Q: What does DFT-r2SCAN give for Al$_3$GaAs$_4$ (P-4m2, #115)?
A: The max. principal κ$_L$ (300 K, BTE, r2SCAN) is 51.77 W/(m K).

Task: estimate the DFT-r2SCAN result for Co$_5$FeW$_3$Ti$_3$CaNa$_2$As$_9$ (P31m, #157) (temperature: 300).
Answer: max. principal κ$_L$ (300 K, BTE, r2SCAN) 9.74 W/(m K), isotopically pure average lattice thermal conductivity at 300 K (r2SCAN, BTE) 7.24 W/(m K), relative weight of four-phonon processes in the scattering of heat-conducting phonons at 300 K (r2SCAN Boltzmann transport) 3.6 %, phonon mean free path at which the normalized cumulative κ$_L$ reaches 0.5 (BTE with r2SCAN, T = 300 K) 39.7 nm, BTE-calculated LTC along the a axis at 300 K using r2SCAN 9.74 W/(m K) and b-axis κ$_l$ at T = 300 K obtained by solving the BTE with the r²SCAN functional 9.74 W/(m K)

Task: estimate the DFT-r2SCAN result for Ga$_2$CdSiP$_4$ (I-4, #82) (temperature: 300).
Answer: max. principal κ$_L$ (300 K, BTE, r2SCAN) 21.45 W/(m K), isotopically pure average lattice thermal conductivity at 300 K (r2SCAN, BTE) 20.91 W/(m K), relative weight of four-phonon processes in the scattering of heat-conducting phonons at 300 K (r2SCAN Boltzmann transport) 8.4 %, phonon mean free path at which the normalized cumulative κ$_L$ reaches 0.5 (BTE with r2SCAN, T = 300 K) 506.1 nm, BTE-calculated LTC along the a axis at 300 K using r2SCAN 21.45 W/(m K) and b-axis κ$_l$ at T = 300 K obtained by solving the BTE with the r²SCAN functional 21.45 W/(m K)

Task: estimate the DFT-r2SCAN result for InAgTeS (I2$_1$2$_1$2$_1$, #24).
Answer: max. principal κ$_L$ (300 K, BTE, r2SCAN) 0.73 W/(m K)

Task: estimate the DFT-r2SCAN result for Al$_4$O$_9$B$_2$ (Cmc2$_1$, #36) (temperature: 300).
Answer: max. principal κ$_L$ (300 K, BTE, r2SCAN) 18.63 W/(m K), isotopically pure average lattice thermal conductivity at 300 K (r2SCAN, BTE) 12.86 W/(m K), relative weight of four-phonon processes in the scattering of heat-conducting phonons at 300 K (r2SCAN Boltzmann transport) 10.3 %, phonon mean free path at which the normalized cumulative κ$_L$ reaches 0.5 (BTE with r2SCAN, T = 300 K) 54.6 nm, BTE-calculated LTC along the a axis at 300 K using r2SCAN 18.63 W/(m K) and b-axis κ$_l$ at T = 300 K obtained by solving the BTE with the r²SCAN functional 9.46 W/(m K)

Q: What does DFT-r2SCAN give for Mg2Cd3TeS4 (I-4m2)?
A: The max. principal κ$_L$ (300 K, BTE, r2SCAN) is 5.70 W/(m K).

Q: What does DFT-r2SCAN give for B8O (Cm)?
A: The max. principal κ$_L$ (300 K, BTE, r2SCAN) is 132.96 W/(m K).

Task: estimate the DFT-r2SCAN result for NbMg$_2$O$_2$F$_3$ (P2/m, #10) (temperature: 300).
Answer: max. principal κ$_L$ (300 K, BTE, r2SCAN) 23.27 W/(m K), isotopically pure average lattice thermal conductivity at 300 K (r2SCAN, BTE) 13.92 W/(m K), relative weight of four-phonon processes in the scattering of heat-conducting phonons at 300 K (r2SCAN Boltzmann transport) 5.8 %, phonon mean free path at which the normalized cumulative κ$_L$ reaches 0.5 (BTE with r2SCAN, T = 300 K) 21.0 nm, BTE-calculated LTC along the a axis at 300 K using r2SCAN 13.62 W/(m K) and b-axis κ$_l$ at T = 300 K obtained by solving the BTE with the r²SCAN functional 23.27 W/(m K)